DFT results

When Te-Si-As-S glass (26 at.% Si, 14 at.% As and 12 at.% S, balance Te) is calculated with r2SCAN+rVV10 (remark: a learned potential made the glass; this method failed its lab check; its conductivities tend to be low), the thermal conductivity (Allen-Feldman, 600 K) is 0.111 W/(m·K).
We ran SevenNet-0 (machine-learned potential) on alpha-tungsten monocarbide (+2.4% uniaxial strain along [0001], other dimensions held) and found that its minimum optical phonon frequency ω_min at the Γ point (imaginary modes negative) is 359.3 1/cm.
We ran r2SCAN meta-GGA on K2PtAs2 [Cmcm] and found that its mean atomic volume is 28.1 Å3/atom.
When Te-Ge-S glass (36 at.% Ge and 25 at.% S, balance Te) is calculated with r2SCAN+rVV10 (remark: a learned potential made the glass), the specific heat capacity in the harmonic approximation at 500 K is 0.290 J/(g K) and the specific heat capacity in the harmonic approximation at 600 K is 0.292 J/(g K).